Simulation summary

Formula  Symmetry  Method  Result
Ba3CaTa2O9  P-3m1  GW (G0W0@r2SCAN)  computed energy gap 5.12 eV
La2IrI2  R-3m  r2SCAN meta-GGA  formation energy from the elements -1.36 eV/atom